First-principles data

At the r2SCAN+rVV10 level, monoclinic Bi3AsTe3 (#11) shows an average Bader volume per Bi atom of 27.0 Å3, an average Bader volume per As atom of 28.5 Å3 and an average Bader volume per Te atom of 41.5 Å3.
According to r2SCAN, orthorhombic AgZnAl6 (#38) has an average Bader volume per Ag atom of 21.3 Å3, an average Bader volume per Zn atom of 16.7 Å3 and an average Bader volume per Al atom of 15.1 Å3.
According to r2SCAN+rVV10, C14H18N4 (Pc) has an average Bader volume per C atom of 9.5 Å3, an average Bader volume per H atom of 6.4 Å3 and an average Bader volume per N atom of 12.7 Å3.
At the r2SCAN+rVV10 level, triclinic C17H14O7 (#2) shows an average Bader volume per C atom of 9.0 Å3, an average Bader volume per H atom of 5.5 Å3 and an average Bader volume per O atom of 15.2 Å3.
At the r2SCAN level, tetragonal Zr3Se (#86) shows an average Bader volume per Zr atom of 19.7 Å3 and an average Bader volume per Se atom of 23.3 Å3.
According to r2SCAN+rVV10, orthorhombic NaLiAg2Cl4 (#31) has an average Bader volume per Na atom of 8.9 Å3, an average Bader volume per Li atom of 4.0 Å3, an average Bader volume per Ag atom of 18.7 Å3 and an average Bader volume per Cl atom of 27.9 Å3.
According to r2SCAN+rVV10, 3R-TaSe2 has an average Bader volume per Ta atom of 13.9 Å3 and an average Bader volume per Se atom of 26.5 Å3.
At the r2SCAN+rVV10 level, tetragonal In2GaAs3 (#119) shows an average Bader volume per In atom of 22.9 Å3, an average Bader volume per Ga atom of 17.4 Å3 and an average Bader volume per As atom of 31.3 Å3.
At the r2SCAN level, rhombohedral Ca2GaAl3 (#166) shows an average Bader volume per Ca atom of 14.5 Å3, an average Bader volume per Ga atom of 27.7 Å3 and an average Bader volume per Al atom of 22.8 Å3.
According to r2SCAN, MgGa (C2/m) has an average Bader volume per Mg atom of 7.0 Å3 and an average Bader volume per Ga atom of 30.6 Å3.
At the r2SCAN level, tetragonal HfZrRh (#107) shows an average Bader volume per Hf atom of 16.9 Å3, an average Bader volume per Zr atom of 16.3 Å3 and an average Bader volume per Rh atom of 22.5 Å3.
According to r2SCAN, L12 Ni3Al has an average Bader volume per Ni atom of 13.0 Å3 and an average Bader volume per Al atom of 5.0 Å3.
At the r2SCAN+rVV10 level, monoclinic RbZnInAs2 (#12) shows an average Bader volume per Rb atom of 29.9 Å3, an average Bader volume per Zn atom of 15.8 Å3, an average Bader volume per In atom of 23.6 Å3 and an average Bader volume per As atom of 35.5 Å3.
According to r2SCAN, tetragonal CrPd6Ga (#123) has an average Bader volume per Cr atom of 10.7 Å3, an average Bader volume per Pd atom of 15.8 Å3 and an average Bader volume per Ga atom of 11.9 Å3.
According to r2SCAN+rVV10, orthorhombic C4H6N2O3 (#19) has an average Bader volume per C atom of 7.5 Å3, an average Bader volume per H atom of 5.1 Å3, an average Bader volume per O atom of 16.4 Å3 and an average Bader volume per N atom of 10.6 Å3.
According to r2SCAN, SnF3 (Fm-3m) has an average Bader volume per Sn atom of 14.8 Å3 and an average Bader volume per F atom of 17.4 Å3.